Calculated properties

C₁₂H₃₆Cl₂MoP₄ in I4̄2m, No. 121 by r²SCAN+rVV10 → mean Bader charge (Mo) 1.11 e, mean Bader charge (C) -0.64 e, mean Bader charge (P) 1.68 e, mean Bader charge (H) 0.04 e, mean Bader charge (Cl) -0.69 e
Rb2NbS3 in P-1 by r²SCAN+rVV10 → mean Bader charge (Rb) 0.83 e, mean Bader charge (Nb) 1.69 e, mean Bader charge (S) -1.12 e